DFT results

* La3VO5(OH)3 [P2_1/m], (001) surface, 2 O termination above OH3: r2SCAN+U shift of the outer O atoms toward the vacuum, relative to the slab midplane 0.28 Å
* Sr3P4 [Fdd2], O incorporated on the P sublattice (O_P), Wyckoff position 16b at (0.09, 0.17, 0.99), most favourable chemical potential limit for the defect: r2SCAN+rVV10 with HSE06 band edges (remark: further charges may be stable) formation energy at the VBM for charge state +1 1.20 eV, formation energy at the VBM for charge state -1 2.61 eV